Mg2B3H13 (Cc, no. 9) by a learned potential, harmonic, on a structure that the potential relaxed and DFT didn't → vibrational zero-point energy calculated with a machine learning force field 200.8 meV per atom, vibrational entropy at 298 K by a learned potential 198 J/(mol K)